1. NaIn(SeO3)2 (No. 62): r2SCAN closest Se–O contact distance 1.70 angstrom, closest In–O contact distance 2.13 angstrom, closest Na–O contact distance 2.44 angstrom
2. Sr3Al2 (No. 65): r2SCAN ħω_p 2.52 eV, rms band velocity at the Fermi level 3.16 ×10⁵ m/s, product of electrical resistivity ρ and carrier mean free path λ 26.8 ×10⁻¹⁶ Ω m², smallest intraband plasma frequency 2.23 eV, ħω_p (max) 2.66 eV, ρλ product along the best axis 23.0 ×10⁻¹⁶ Ω m²
3. HfTiCSe (No. 164): r2SCAN cell volume per atom 15 Å3/atom
4. Sc5SiSe4 (No. 87), (110) slab, Se termination above Sc and Se: r2SCAN shift of the outer Se atoms toward the vacuum, relative to the slab midplane 0.11 angstrom